{"compound": "barite-type barium beryllium fluoride", "method": "r2SCAN", "calculated density [g/cm³]": 4.49, "E_hull (compound itself excluded from the hull) [meV per atom]": -98, "cohesive energy of the solid [eV per atom]": 5.50}